In2Ga [I4/mcm] by r2SCAN -> density of states at the Fermi energy 0.39 per eV per atom
CuZnP2O7 [P-1] by r2SCAN -> m*_DOS (electrons) 13 mₑ, 300 K effective density of conduction-band states NC 1.2e+21 per cm³, ΔE to next CB (same spin) 0.00 eV, effective mass (holes) 21 mₑ, density-of-states mass md* for holes 16 mₑ, hole effective density of states (Nv) at 300 K 1.7e+21 per cm³
Mo0.75W0.25Se2/PtSe2 vdW heterojunction by r2SCAN+rVV10 with HSE06 band edges (remark: this method failed a lab check: barrier for holes) -> valence band step from Mo0.75W0.25Se2 to PtSe2 -0.292 eV
Ag2AuCu5 [Amm2], at 10 GPa by PBEsol -> optical reflectance for 589 nm light 71.71 %, refractive index at 589 nm 1.116, absorption index k at 589 nm 3.362, refractive index at 193 nm 1.173, absorption index k at 193 nm 1.444
Sc6InBi2S3 [C2/m] by PBEsol (remark: without LO-TO splitting) -> highest-frequency Γ mode without LO–TO splitting 364 cm⁻¹
Rh2Be7 [Cmcm] by r2SCAN -> E_form -0.46 eV atom⁻¹
C12H10ClF3O3 [P-1] by r2SCAN+rVV10 -> hole effective mass mh* at 2° from [100] 11 mₑ
Ti2Mn3Ge [P63/mmc] by r2SCAN -> elastic shear modulus 92 GPa, Young's modulus E 210 GPa
CaCo4In6 (001) surface [I-42m], 9.5 Å film by PBEsol -> E_vac − EF 4.29 eV
amorphous La2O3-HfO2 (molar ratio 57.5:42.5) by r2SCAN+rVV10 (remark: a learned potential made the glass) -> harmonic phonon specific heat at 500 K 0.348 J g⁻¹ K⁻¹, harmonic phonon specific heat at 600 K 0.355 J g⁻¹ K⁻¹
BaVPO6 [P312] by PBEsol -> elastic-constant Debye temperature TD 468.6 K
Ni3Cu3Zn2B [P-62m] by r2SCAN -> L* 82, a* value -5, CIELAB b* 5, C* 7
In3AlN3P [P3m1] by optPBE-vdW -> near-Fermi-level density of states (DOS, window half-width ≈ 0.4 eV) 0.093 states/eV per atom
Ti2CuGa3 [Fmmm] by r2SCAN -> interband contribution to ε2 at 3 eV 14, interband contribution to ε2 at 5 eV 19
farringtonite-type cobalt(II) phosphate by r2SCAN+U -> rms atomic displacement of cobalt per Cartesian direction at 298 K 0.085 Å, rms atomic displacement of phosphorus per Cartesian direction at 298 K 0.074 Å, rms atomic displacement of oxygen per Cartesian direction at 298 K 0.096 Å
Au2TiF6 [P-31m] by r2SCAN -> V/N 13.8 Å3/atom
C13H10O3 [P-1] by r2SCAN+rVV10 -> energy offset between the first and second valence bands 0.02 eV
(C10H10N2)(C4O4) [P-1] by r2SCAN+rVV10 -> number of electrons in occupied 2p states per N atom 3.4, nitrogen 2p band centre (filled states only, valence band top at zero) -6.48 eV
CaTiPt2In [I-4m2] by HSE06 -> lowest q = 0 optical phonon frequency ν_opt (minus sign if imaginary) 65.62 cm⁻¹
Tl3AsSe3 (thallium arsenic selenide) [R3m] by vdW-DF2 -> bulk modulus K 15 GPa
SrCa2O3 [P-3m1], La at the Sr position, in the growth that favours it most by r2SCAN with HSE06 band edges -> defect formation energy at the valence band maximum (q = +1) -3.84 eV
V3W2Mo3 [Immm] by r2SCAN -> Fermi-level density of states g(EF) in the presence of SOC 0.52 per eV per atom
TlHg2AlBr4 [P1] by r2SCAN -> non-SOC r2SCAN band gap 2.39 eV
CsMg4PAs2 [P4/mmm], +2% biaxial strain in the (100) plane, other dimensions held by r2SCAN (remark: without LO-TO splitting) -> highest-frequency Γ mode without LO–TO splitting 317 cm⁻¹
Sn2P5O15 [Pc] by r2SCAN shifted to the HSE06 gap -> static index of refraction (electronic only) 1.73, optical dielectric constant 2.99, refractive index at 589 nm 1.72, long-wavelength refractive-index anisotropy 0.006, birefringence Δn at 589 nm 0.103, direct absorption onset at α = 1 μm⁻¹ 1.78 eV
ZnHfN2 [I41/amd] by r2SCAN (remark: has imaginary modes) -> frequency of the most unstable phonon mode -103 cm⁻¹, highest phonon frequency ω_max 762 cm⁻¹, maximum ωLO(Γ) 698 cm⁻¹
La3GaO6 [Cmc21], hole-type charge carriers by r2SCAN+SOC (remark: The holes are so heavy that they may hop rather than move in bands, which the calculation assumes) -> Seebeck coefficient (1e+18 cm⁻³ doping, 900 K) 834 μV K⁻¹, Seebeck coefficient (1e+19 cm⁻³ doping, 900 K) 635 μV K⁻¹, Seebeck coefficient (1e+20 cm⁻³ doping, 900 K) 437 μV K⁻¹, Seebeck coefficient (1e+21 cm⁻³ doping, 900 K) 241 μV K⁻¹
BaGdZn2Ge2 [P-3m1], (01-13) surface by r2SCAN -> surface formation energy 0.83 J/m2
Ho5Au2Sb [I4/mcm] by r2SCAN -> interband contribution to ε2 at 3 eV 7.5, interband contribution to ε2 at 5 eV 7.4
Lu6Ge4O17 [P2/c], (10-1) surface, ending in O over Ge and Lu by r2SCAN -> surface formation energy 1.31 J/m2
KLaNb2O6 [I-42m] by MACE-MPA-0 (machine-learned potential) (remark: without LO-TO splitting) -> highest-frequency Γ mode without LO–TO splitting 632 cm⁻¹
MgZr2Cu6 [P6/mmm] by r2SCAN -> interband contribution to ε2 at 3 eV 12, interband contribution to ε2 at 5 eV 6.9